{"compound": "BaCu₃", "space_group": "Pmmn, #59", "method": "r2SCAN", "DOS at E_F [per eV per atom]": 0.40}
{"compound": "ZnTiNb₂O₈", "space_group": "P2, #3", "method": "r2SCAN", "B/G": 2.76, "P-wave velocity V_P [km s⁻¹]": 6.96, "transverse wave speed c_T [km s⁻¹]": 3.44, "Debye-averaged speed of sound [km s⁻¹]": 3.86, "Debye temperature [K]": 516, "minimum lattice thermal conductivity [W m-1 K-1]": 1.6}
{"compound": "ZrNBr", "space_group": "Pmmn", "method": "r²SCAN+rVV10", "B/G": 1.42, "P-wave velocity V_P [km s⁻¹]": 4.18, "transverse wave speed c_T [km s⁻¹]": 2.52, "Debye-averaged speed of sound [km s⁻¹]": 2.78, "Debye temperature [K]": 298, "minimum lattice thermal conductivity [W m-1 K-1]": 0.66}
{"compound": "La2Y3ScTe6", "space_group": "C2/m", "method": "r²SCAN+rVV10", "wavelength of the dip in R(λ) [nm]": 490, "R at the reflectance dip [%]": 11}